Cs2CdPdF6 (Fm-3m) / r²SCAN+rVV10 / largest atomic moment: 1.40 μB / magnetisation: 0.00 T / lead of parallel spins over the best other order: -21 meV per magnetic atom